Computed values

Ti3VSe8 (P-3m1, No. 164); rev-vdW-DF2 (remark: another spin order may be lower); net moment 0.95 μB/formula unit